We ran r2SCAN+U on orthorhombic GdMnGe$_2$O$_7$ [Cmme] (at 300 K) and found that its heat-carrier mean free path (median) is 50 nm, its median heat-carrier speed is 3.0 km s⁻¹ and its median heat-carrier lifetime is 16 ps. We ran PBE0 on tetragonal FeGaAl [I4mm] (at 4 GPa) and found that its theoretical VBM–CBM gap is 1.8 eV. When a LiOH (001) [P4/nmm]/HfS$_3$ (001) [P2$_1$/m] heterostructure is calculated with r2SCAN+rVV10 with HSE06 band edges, the valence band step from the substrate to the film is 0.236 eV and the conduction band step from the substrate to the film is 4.49 eV. When triclinic C$_{16}$H$_{11}$ClO [P1] (+2.25% uniaxial strain along [010], other dimensions held) is calculated with HSE06+D3(BJ), the theoretical VBM–CBM gap is 3.1 eV.